lithium lutetium nickel germanide LiLuNiGe (space group No. 216); HSEsol; unit cell volume (16 atoms): 230.1 Å³; volume per atom: 14.38 Å³
Sc4RhAu3 (space group Pmmm); r2SCAN meta-GGA; cell volume V (Z = 1): 149.6 Å³